Crystal	Symmetry	Method	Volume of the unit cell (hexagonal axes) [Å³]	Number of formula units Z
Cd3In2Se3S3	R3, rhombohedral	r2SCAN+rVV10	915.4	3